With r2SCAN, we obtain for UIrAl in P-62m, no. 189 a resistivity times mean free path along worst axis of 81.9 ×10⁻¹⁶ Ω m².
Calculations on Ca2PtZn in P21/m with r2SCAN yield a colour CIELAB (L*) of 77, a colour CIELAB (a*) of -3, a colour CIELAB (b*) of 3 and a colour CIELAB (C*) of 4.
With LDA, we obtain for D03 Fe3Ga a lowest optical phonon at the zone centre (negative if imaginary) of 212.1 cm⁻¹.
Calculations on CaBe2Ge2-type ThCo2P2 with r2SCAN yield a calculated band gap with spin-orbit coupling of 0.00 eV.